DFT results

Pt in Fm-3m | EAM (force field) | unit cell volume 62.84 Å³ | number of atoms in the cell 4